Simulation summary

K2LiVO4 [C2/m] by r2SCAN meta-GGA -> total magnetic moment 0.00 μB/formula unit
MnCuSn [Pnma] by r2SCAN meta-GGA (remark: another spin order may be lower) -> magnetic moment per formula unit 3.75 μB
Ni$_2$O$_4$Si spinel by B3LYP (remark: in its own antiferromagnetic order) -> net moment per formula unit 0.00 μB
NaLiSi2C4 [P3m1] by r2SCAN meta-GGA -> total magnetic moment 0.00 μB/formula unit